Simulation summary

compound	space group	case	theory	remark	result
Ba$_2$AcNpO$_6$	P2$_1$/c	-	r2SCAN+U	-	closest Np–O contact distance 2.14 Å; closest Ac–O contact distance 2.49 Å; closest Ba–O contact distance 2.65 Å
TiCo$_6$As$_4$	P$\bar{6}$m2	-	r2SCAN + SOC	-	local orbital moment on Ti for spin quantisation along the c axis -0.015 μB
CO2	P42/mnm	temperature: 300, bands: hse06, carriers: electrons, doping: 19	phonons at Γ and the response to a field (r2SCAN)	-	static permittivity entered in the AMSET transport calculation 2.1; effective polar phonon energy 52 meV
V(CO$_3$)$_2$	P2$_1$/c	-	r2SCAN+U shifted to the HSE06 gap	-	refractive index extrapolated to infinite wavelength 1.99; high-frequency dielectric constant 3.95; refractive index at 589 nm 2.10; Δn (long-wavelength limit) 0.346; birefringence (λ = 589 nm) 0.386; photon energy hν at the 1 per micron onset of direct absorption 2.80 eV
Sr$_2$RuZnO$_6$	I4/m	-	WC	-	electronic density of states near the Fermi level (within about 0.2 eV) 0.423 states/eV per atom; electron spin polarization in an energy window around E$_F$ 95.33 %; maximum local spin moment 0.948 μB
HfRh2Cu	Fm-3m	-	DFT (PBEsol)	-	min. optical phonon freq. at Γ (imag. as negative) 154.4 cm^-1; electron-phonon mass enhancement parameter λ 0.593; conduction-electron mean free path at 300 K 3.135 nm
TiPdAs	Pnma	-	DFT (r2SCAN)	-	n(As 4p) per atom summed over filled states 3.8; arsenic 4p band centre (filled states only, Fermi level at zero) -4.81 eV
ScCl$_3$	R$\bar{3}$	-	hybrid DFT (HSE06)	-	calculated smallest direct band-gap energy E$_g$,dir 5.52 eV
Pm-3m HoRh(110) on Ia-3d Y3Al5O12(110)	-	-	r2SCAN+rVV10 with HSE06 band edges	this method failed a lab check: a barrier's change between two metals on one substrate; 4f levels left out	n-type Schottky barrier 1.74 eV; p-type Schottky barrier 4.50 eV
CaBiO3	R3	-	DFT (r2SCAN)	signs depend on the cell's orientation	clamped-ion electro-optic coefficient r$_{33}$ -2.28 pm/V; clamped-ion electro-optic coefficient r$_{13}$ 0.34 pm/V; clamped-ion electro-optic coefficient r$_{51}$ 0.33 pm/V; clamped-ion electro-optic coefficient r$_{22}$ 0.58 pm/V; clamped-ion electro-optic coefficient r$_{11}$ 0.78 pm/V; clamped-ion electro-optic coefficient r$_{41}$ 0.00 pm/V
InAsTe3	P21/m	(001) surface	the study of adsorption in HSE06 (starting from r2SCAN's structures)	at this coverage	E$_{ad}$ of H using HSE06 0.77 eV
ScHfYTi5	Amm2	-	MACE-MPA-0 (machine-learned potential)	-	E$_f$ 0.1 eV/atom